DFT results

ordered Mg₀.₅Cd₀.₅S in P-4m2, tetragonal, -3.6% biaxial strain in the (001) plane; HSE06 hybrid DFT; computed smallest direct gap: 3.000 eV